r²SCAN predicts that monoclinic Cu2Pt8Ni in C2/m, monoclinic has a unit cell volume (Z = 2) of 315.7 Å³.

r²SCAN gives MnCr2SnSe6 in R3 a unit cell volume (hexagonal axes) of 663.9 Å³, a number of atoms in the cell of 30 and a volume per atom of 22.13 Å³.